Calculated properties

compound	space group	case	method	remark	result
Al0.625Ga0.375As0.6875P0.3125/Al0.8125Ga0.1875As on GaAs(001)	-	-	HSE06 with spin–orbit coupling	-	electron barrier from the first layer into the second 0.057 eV; hole barrier from the first layer into the second 0.008 eV; calculated first layer's gap 1.903 eV; calculated second layer's gap 1.967 eV
MgZnSnSe4	I-4	holes	r²SCAN with spin–orbit coupling	-	Seebeck coefficient at 900 K (doping 1e+18 per cm³) 726 μV/K; Seebeck coefficient at 900 K (doping 1e+19 per cm³) 528 μV/K; Seebeck coefficient at 900 K (doping 1e+20 per cm³) 334 μV/K; Seebeck coefficient at 900 K (doping 1e+21 per cm³) 162 μV/K
strontium germanate	P$\bar{1}$	H interstitial defect (H$_\text{i}$), defect formation energy minimized over growth conditions	r²SCAN with HSE06 band edges	further charges may be stable	formation energy with Fermi level in mid gap 0.30 eV
InAl$_{2}$PSb$_{2}$	Imm2	-	hybrid DFT (HSE06)	-	hole mass (harmonic mean over directions) 0.198 m_e
TaNb4Au	P2/m	-	DFT (r2SCAN)	-	calculated band gap with spin-orbit coupling 0.00 eV
Mg$_{2}$AuInS$_{4}$	I$\bar{4}$2m	-	hybrid DFT (HSE06)	-	formation energy -0.96 eV per atom
Pd$_{3}$Ni$_{3}$In$_{14}$	R3m	Ni-site Pt (PtNi), 1/6 substitution	DFT (r2SCAN)	-	substitution energy -1.19 eV
Mg$_{3}$CuAg$_{2}$In$_{3}$	P$\bar{6}$2m	-	DFT (r2SCAN)	-	bulk modulus 67 GPa
IrSi$_{64}$	P$\bar{4}$3m	-	DFT (r2SCAN)	-	field gradient Vzz (Ir) 0.00 ×10²¹ V/m²
Fe$_{2}$Co$_{2}$Al	R$\bar{3}$m	-	DFT (r2SCAN)	-	permittivity at 633 nm (ε1) -2.6; permittivity at 633 nm (ε2) 20
strontium hexagallate magnetoplumbite	-	-	DFT (r2SCAN)	-	electrons per atom (filled shells, Ga 4s) 0.5; band centre from the valence band top (filled shells, Ga 4s) -5.87 eV; electrons per atom (filled shells, Ga 4p) 0.7; band centre from the valence band top (filled shells, Ga 4p) -3.73 eV; electrons per atom (filled shells, O 2p) 5.0; band centre from the valence band top (filled shells, O 2p) -2.59 eV
ZnThN$_{2}$	P4/mmm	-	hybrid DFT (HSE06)	-	density 10.04 g/cm³; energy above competing phases 229 meV/atom